DFT results

| Crystal | Symmetry | Functional | Result |
|---|---|---|---|
| CIPS (CuInP2S6) | Cc | r²SCAN+rVV10 | cell volume (40 atoms) 842.0 Å³; volume per atom 21.05 Å³ |
| TaNbMoP3 (tantalum niobium molybdenum phosphide) | Cm | DFT (r2SCAN) | cell volume 184.8 Å³; number of atoms in the cell 12 |
| Nb2CoSi2 | Immm | DFT-LDA | cell volume (Z = 2) 137.3 Å³ |
| CsBi5Fe6O17 | C2 | r²SCAN+rVV10 | cell volume (Z = 4) 1870 Å³ |